When hexagonal OSc₂Zr (P6₃/mmc) is calculated with SevenNet-0 (machine-learned potential) (remark: doubtful: it relaxed to a cell whose proportions differ from the given one's by over 8%), the volume of the unit cell is 144.0 Å³, the number of atoms in the cell is 8 and the volume per atom is 18.01 Å³.
When tetragonal Be₂Cd₃O₅ (P4₂/mnm) is calculated with DFT-r2SCAN, the volume of the unit cell is 442.8 Å³, the number of formula units Z is 4 and the volume per atom is 11.07 Å³.
When tetragonal Au₃CuZr₂ (P4mm) is calculated with PET-OMat-S (machine-learned potential), the volume of the unit cell is 109.6 Å³ and the number of atoms in the cell is 6.
When CdI2-type magnesium diiodide is calculated with optB88-vdW, the volume of the unit cell (Z = 1) is 105.6 Å³.
When trigonal GeMoSi (P3₂12) is calculated with optB88-vdW, the volume of the unit cell is 132.3 Å³ and the number of formula units Z is 3.
When TlInS2-III (P63/mmc) is calculated with MACE-MPA-0 (machine-learned potential), the volume of the unit cell (Z = 2) is 197.9 Å³.
When monoclinic AgCuF₆K₂ (P2₁/c) is calculated with r2SCAN+rVV10, the volume of the unit cell is 285.8 Å³ and the number of formula units Z is 2.
We ran DFT-PBEsol on tetragonal B₂Mn₂Y (I4/mmm) and found that its volume of the unit cell is 115.1 Å³ and its number of formula units Z is 2.